1. FeRu₃Al₄ (space group I4/mmm): r2SCAN energy above hull (E_hull) 35 meV/atom, E_coh 5.37 eV per atom, density of states at the Fermi level 0.30 per eV per atom, Sommerfeld parameter γ from the bare DOS at EF 5.60 mJ/(mol K²), density 7.35 g/cm³
2. Ag₄Zn (space group I4/m): r2SCAN, quasi-harmonic to first order, at constant pressure, with the electrons' part, if any Cp(300 K) from r2SCAN 129.0 J/(mol K)